DFT results

When orthorhombic barium zinc scandium selenide Ba2ZnScSe5 [Cmc21] is calculated with r2SCAN+rVV10, the formation energy is -1.7 eV per atom. When rhombohedral bismuth zinc oxide BiZnO3 [R3] is calculated with r²SCAN, the formation energy is -1.2 eV per atom. When Na3LiZr2Se6 [C2/m] is calculated with r²SCAN, the formation energy is -1.6 eV per atom. When K4GdNp3O12 [Im-3m] is calculated with r²SCAN, the formation energy is -3.0 eV per atom. We ran RPA@r2SCAN on rhombohedral NbS2H [R3m] and found that its formation energy is -1.0 eV per atom. When triclinic C22H28N4O6 [P-1] is calculated with r2SCAN+rVV10, the formation energy is -0.3 eV per atom. When Rh2Si2Se [P21] is calculated with r2SCAN+rVV10, the formation energy is -0.7 eV per atom. When orthorhombic TaCo6Ti5 intermetallic [Cmmm] is calculated with PBEsol, the formation energy is -0.4 eV per atom. When cubic RaSi2S5 [Fd-3m] is calculated with r²SCAN, the formation energy is -1.3 eV per atom. When monoclinic Cu2HfTeSe2 [C2/m] is calculated with r²SCAN, the formation energy is -0.7 eV per atom. When HfPd5 [Cmmm] is calculated with r²SCAN, the formation energy is -0.6 eV per atom. We ran r²SCAN on tetragonal lanthanum scandium aluminum oxide La2ScAlO6 [I4/m] and found that its formation energy is -3.8 eV per atom.